| formula | space group | theory | remark | result |
|---|---|---|---|---|
| CdAu3 | I4/mmm, No. 139 | DFT (r2SCAN) | - | conventional cell volume 288.6 Å³; number of formula units Z 4 |
| cotunnite-type SrH2 | - | DFT (LDA) | - | conventional cell volume 164.8 Å³; number of atoms in the cell 12; volume per atom 13.73 Å³ |
| TiTe | P-6m2 | DFT (r2SCAN) | - | cell volume V 42.49 Å³; number of formula units Z 1; volume per atom 21.25 Å³ |
| WZn2MgAs4 | I-42m, No. 121 | DFT (PBEsol) | - | unit cell volume (Z = 2) 375.1 Å³; volume per atom 23.45 Å³ |
| MnBaAs | P4/nmm, No. 129 | BEEF-vdW | - | volume of the conventional unit cell 164.1 Å³; number of formula units Z 2 |
| Al3CoIr2 | P4/mmm, No. 123 | MS0 | - | volume of the conventional unit cell 76.04 Å³; number of formula units Z 1 |
| HgYCsBr6 | P312, No. 149 | DFT (PBEsol) | - | unit cell volume (9 atoms) 359.9 Å³; volume per atom 39.99 Å³ |
| BiCsN | C2/m, No. 12 | hybrid DFT (HSE06) | doubtful: it relaxed to a cell whose proportions differ from the given one's by over 8% | unit cell volume 503.6 Å³; number of formula units Z 4; volume per atom 41.97 Å³ |